crystal, symmetry, theory, mean Ag Bader volume [Å³], mean Rh Bader volume [Å³], mean F Bader volume [Å³]
RhAg4F7, "F-43m, cubic", r²SCAN, 20.6, 12.2, 14.4